Formula	Symmetry	Theory	Remark	Result
HfZr$_2$Pd$_4$Sb$_4$ (hafnium zirconium palladium antimonide)	I-42m	HSE06 with spin–orbit coupling	-	undoped Seebeck coefficient with scattering by density of states (600 K) -530 μV/K; undoped Seebeck coefficient with scattering by density of states (900 K) -337 μV/K
TiSe$_3$ (titanium selenide)	P2$_1$/m	r2SCAN with spin–orbit coupling	The undoped crystal's own electrons and holes change the coefficient by 10 μV/K or more up to 10¹⁹ per cm³ at 300 K, up to 10²⁰ at 600 K and up to 10²⁰ at 900 K, and the second set's often at heavier doping and lower temperature too. Those values, of which some even have their sign reversed, hang on the gap, and on giving electrons and holes the same relaxation time. r2SCAN usually makes a gap too narrow. HSE06 gives these bands a gap of 0.46 eV	undoped Seebeck coefficient with scattering by density of states (300 K) 102 μV/K; undoped Seebeck coefficient with scattering by density of states (600 K) 26 μV/K; undoped Seebeck coefficient with scattering by density of states (900 K) 5 μV/K
Sr$_5$P$_3$F	P6$_3$/mcm	r2SCAN with spin–orbit coupling	-	undoped Seebeck coefficient with scattering by density of states (900 K) 662 μV/K
Ca3As2P	P-62m	HSE06 with spin–orbit coupling	-	undoped Seebeck coefficient with scattering by density of states (300 K) -210 μV/K; undoped Seebeck coefficient with scattering by density of states (600 K) -127 μV/K; undoped Seebeck coefficient with scattering by density of states (900 K) -120 μV/K
ordered Cd$_{0.5}$Zn$_{0.5}$Te	P3m1	HSE06 with spin–orbit coupling	-	undoped Seebeck coefficient with scattering by density of states (900 K) -775 μV/K
Ba$_3$CrN$_3$ (barium chromium nitride)	P6$_3$/m	HSE06 with spin–orbit coupling	-	undoped Seebeck coefficient with scattering by density of states (300 K) -16 μV/K; undoped Seebeck coefficient with scattering by density of states (600 K) -27 μV/K; undoped Seebeck coefficient with scattering by density of states (900 K) -38 μV/K
CuInSiTe$_4$	I-4	r2SCAN with spin–orbit coupling	The undoped crystal's own electrons and holes change the coefficient by 10 μV/K or more up to 10¹⁸ per cm³ at 900 K, and the second set's often at heavier doping and lower temperature too. Those values hang on the gap, and on giving electrons and holes the same relaxation time. r2SCAN usually makes a gap too narrow. HSE06 gives these bands a gap of 1.51 eV	undoped Seebeck coefficient with scattering by density of states (600 K) 538 μV/K; undoped Seebeck coefficient with scattering by density of states (900 K) 231 μV/K
ordered CdTe$_{0.25}$Se$_{0.75}$	R3m	HSE06 with spin–orbit coupling	-	undoped Seebeck coefficient with scattering by density of states (600 K) -534 μV/K; undoped Seebeck coefficient with scattering by density of states (900 K) -368 μV/K
Cu$_2$CdSiTe$_2$S$_2$	C2	r2SCAN with spin–orbit coupling	The undoped crystal's own electrons and holes change the coefficient by 10 μV/K or more up to 10¹⁸ per cm³ at 900 K, and the second set's often at heavier doping and lower temperature too. Those values hang on the gap, and on giving electrons and holes the same relaxation time. r2SCAN usually makes a gap too narrow. HSE06 gives these bands a gap of 1.55 eV	undoped Seebeck coefficient with scattering by density of states (600 K) -777 μV/K; undoped Seebeck coefficient with scattering by density of states (900 K) -518 μV/K
cubic BaSnO$_3$	-	r2SCAN with spin–orbit coupling	-	undoped Seebeck coefficient with scattering by density of states (900 K) -809 μV/K
Rb$_2$Hg$_2$PdCl$_8$ (rubidium mercury palladium chloride)	C2/m	r2SCAN with spin–orbit coupling	The holes are so heavy that they may hop rather than move in bands, which the calculation assumes	undoped Seebeck coefficient with scattering by density of states (900 K) -1131 μV/K
WSeS	P-3m1	HSE06 with spin–orbit coupling	-	undoped Seebeck coefficient with scattering by density of states (600 K) -147 μV/K; undoped Seebeck coefficient with scattering by density of states (900 K) -156 μV/K